Computed values

Within r2SCAN, Ga2O5Sr2 in Pbca is found to have a cell volume of 1012 Å³ and a number of formula units Z of 8.
Within r²SCAN+rVV10, AsCaGe in P4/nmm is found to have a unit cell volume (Z = 2) of 143.7 Å³.
Within PBEsol, AuO2Tl in R-3m is found to have a unit-cell volume (hexagonal axes, 12 atoms) of 194.5 Å³.
Within r²SCAN+rVV10, HPU in P-6m2 is found to have a cell volume V of 47.34 Å³ and a number of formula units Z of 1.